formula & space group & method & result \\
\hline
SbSeI & Pnma & MS2 & volume of the conventional unit cell (12 atoms) 393.8 Å³ \\
RbPrHgTe$_{3}$ & Cmcm & r2SCAN+rVV10 & volume of the unit cell (Z = 4) 873.6 Å³; volume per atom 36.40 Å³ \\
Ta2O5 & C2221 & r2SCAN & unit cell volume (28 atoms) 342.4 Å³ \\
In$_{2}$AlP$_{2}$As & P3m1 & PBE+D4 & volume of the conventional unit cell (6 atoms) 148.6 Å³ \\
Co$_{2}$Pt$_{6}$BeSi$_{3}$ & F$\bar{4}$3m & r2SCAN & unit cell volume 1365 Å³; number of atoms in the cell 96 \\
LiLaMg2 & P4/nmm & r2SCAN & conventional cell volume (Z = 2) 205.8 Å³ \\
CaMnAsH & P4/nmm & PBEsol & unit cell volume (8 atoms) 116.5 Å³ \\
Sn$_{2}$S$_{3}$Se & R$\bar{3}$m & MACE-MPA-0+D3(BJ) (machine-learned potential) & volume of the conventional unit cell (hexagonal axes) 845.5 Å³; number of formula units Z 6 \\